Simulation summary

## Y<sub>4</sub>PdTe (space group #62)
DFT (r2SCAN) results
states at the Fermi level per eV per atom of its element (Y 4d): 0.72
states at the Fermi level per eV per atom of its element (Pd 4d): 0.11
states at the Fermi level per eV per atom of its element (Te 5s): 0.010
states at the Fermi level per eV per atom of its element (Te 5p): 0.038

## LaIr<sub>4</sub>Ge<sub>6</sub> (space group #121)
DFT (r2SCAN) results
states at the Fermi level per eV per atom of its element (La 5d): 0.22
states at the Fermi level per eV per atom of its element (La 4f): 0.056
states at the Fermi level per eV per atom of its element (Ir 5d): 0.17
states at the Fermi level per eV per atom of its element (Ge 4s): 0.023
states at the Fermi level per eV per atom of its element (Ge 4p): 0.17

## Ba<sub>2</sub>RhZnN (space group #11)
r2SCAN+rVV10 results
states at the Fermi level per eV per atom of its element (Ba 5d): 0.16
states at the Fermi level per eV per atom of its element (Rh 4d): 0.30
states at the Fermi level per eV per atom of its element (Zn 3d): 0.008
states at the Fermi level per eV per atom of its element (N 2p): 0.21

## Ce<sub>2</sub>Rh<sub>2</sub>Ga (space group #2)
DFT (r2SCAN) results
states at the Fermi level per eV per atom of its element (Ce 5d): 0.58
states at the Fermi level per eV per atom of its element (Ce 4f): 1.40
states at the Fermi level per eV per atom of its element (Rh 4d): 0.25
states at the Fermi level per eV per atom of its element (Ga 4s): 0.052
states at the Fermi level per eV per atom of its element (Ga 4p): 0.39

## Ba<sub>8</sub>CuGa<sub>2</sub> (space group #12)
DFT (r2SCAN) results
states at the Fermi level per eV per atom of its element (Ba 5d): 0.55
states at the Fermi level per eV per atom of its element (Cu 3d): 0.038
states at the Fermi level per eV per atom of its element (Ga 4s): 0.009
states at the Fermi level per eV per atom of its element (Ga 4p): 0.68

## La<sub>8</sub>Sn<sub>5</sub>S (space group #82)
DFT (r2SCAN) results
states at the Fermi level per eV per atom of its element (La 5d): 0.92
states at the Fermi level per eV per atom of its element (La 4f): 0.075
states at the Fermi level per eV per atom of its element (Sn 5s): 0.007
states at the Fermi level per eV per atom of its element (Sn 5p): 0.13
states at the Fermi level per eV per atom of its element (S 3p): 0.041

## KRhPu2S4 (space group Cmcm)
DFT (r2SCAN) results
states at the Fermi level per eV per atom of its element (Rh 4d): 0.85
states at the Fermi level per eV per atom of its element (Pu 6d): 0.24
states at the Fermi level per eV per atom of its element (Pu 5f): 2.34
states at the Fermi level per eV per atom of its element (S 3p): 0.14

## Li<sub>2</sub>BaMg<sub>2</sub>Si<sub>2</sub> (space group #166)
DFT (r2SCAN) results
states at the Fermi level per eV per atom of its element (Ba 5d): 0.16
states at the Fermi level per eV per atom of its element (Si 3p): 0.089

## Ac<sub>2</sub>C<sub>2</sub>I (space group #15)
r2SCAN+rVV10 results
states at the Fermi level per eV per atom of its element (Ac 6d): 0.42
states at the Fermi level per eV per atom of its element (Ac 5f): 0.10
states at the Fermi level per eV per atom of its element (C 2p): 0.29
states at the Fermi level per eV per atom of its element (I 5p): 0.018

## LiNbOsAl (space group #216)
DFT (r2SCAN) results
states at the Fermi level per eV per atom of its element (Nb 4d): 1.08
states at the Fermi level per eV per atom of its element (Os 5d): 0.72
states at the Fermi level per eV per atom of its element (Al 3p): 0.67

## V<sub>5</sub>Re<sub>4</sub> (space group #139)
DFT (r2SCAN) results
states at the Fermi level per eV per atom of its element (V 3d): 0.52
states at the Fermi level per eV per atom of its element (Re 5d): 0.26

## LaMgAl<sub>3</sub> (space group #119)
DFT (r2SCAN) results
states at the Fermi level per eV per atom of its element (La 5d): 0.68
states at the Fermi level per eV per atom of its element (La 4f): 0.14
states at the Fermi level per eV per atom of its element (Al 3p): 0.22